When the 99Ru Mössbauer spectrum of Mn2FeRu (space group F-43m) is calculated with r²SCAN, the Ru IS vs. Ru metal is -0.06 mm/s, the Ru quadrupole interaction eQV_zz is 0.27 mm/s, the zz component of the Ru electric-field-gradient tensor in its principal axis system is 3.52 ×10²¹ V/m² and the Ru quadrupolar asymmetry parameter η_Q is 0.00.
We ran r²SCAN on the Mössbauer hyperfine parameters of 99Ru in orthorhombic WRuPd (space group Cmcm, #63) and found that its Ru IS vs. Ru metal is 0.00 mm/s, its Ru quadrupole interaction eQV_zz is -0.21 mm/s, its zz component of the Ru electric-field-gradient tensor in its principal axis system is -2.75 ×10²¹ V/m² and its Ru quadrupolar asymmetry parameter η_Q is 0.89.
We ran r²SCAN on the 99Ru Mössbauer spectrum of Ru2CrSn (space group Fm-3m) and found that its Ru IS vs. Ru metal is -0.50 mm/s, its Ru quadrupole interaction eQV_zz is -0.03 mm/s, its zz component of the Ru electric-field-gradient tensor in its principal axis system is -0.35 ×10²¹ V/m² and its Ru quadrupolar asymmetry parameter η_Q is 0.49.
When the 99Ru Mössbauer spectrum of RuRh2 (space group I4/mmm) is calculated with r²SCAN, the Ru IS vs. Ru metal is -0.01 mm/s, the Ru quadrupole interaction eQV_zz is -0.08 mm/s, the zz component of the Ru electric-field-gradient tensor in its principal axis system is -1.04 ×10²¹ V/m² and the Ru quadrupolar asymmetry parameter η_Q is 0.00.
When the Mössbauer hyperfine parameters of 99Ru in monoclinic La₇RuPt₄ (space group Cm, #8) is calculated with r²SCAN, the Ru IS vs. Ru metal is 0.34 mm/s, the Ru quadrupole interaction eQV_zz is 0.25 mm/s, the zz component of the Ru electric-field-gradient tensor in its principal axis system is 3.22 ×10²¹ V/m² and the Ru quadrupolar asymmetry parameter η_Q is 0.45.
When the Mössbauer hyperfine parameters of 99Ru in monoclinic La₅RuIr₂ (space group Cm, #8) is calculated with r²SCAN, the Ru IS vs. Ru metal is 0.07 mm/s, the Ru quadrupole interaction eQV_zz is 0.19 mm/s, the zz component of the Ru electric-field-gradient tensor in its principal axis system is 2.39 ×10²¹ V/m² and the Ru quadrupolar asymmetry parameter η_Q is 0.64.
When the Mössbauer hyperfine parameters of 99Ru in cubic Y₂RuAu (space group Fm3̄m, #225) is calculated with r²SCAN, the Ru IS vs. Ru metal is -0.01 mm/s and the Ru quadrupole interaction eQV_zz is 0.00 mm/s.
We ran r²SCAN on the Mössbauer hyperfine parameters of 99Ru in tetragonal Sc₄RuPt₃ (space group P4/mmm, #123) and found that its Ru IS vs. Ru metal is -0.12 mm/s, its Ru quadrupole interaction eQV_zz is 0.37 mm/s, its zz component of the Ru electric-field-gradient tensor in its principal axis system is 4.77 ×10²¹ V/m² and its Ru quadrupolar asymmetry parameter η_Q is 0.00.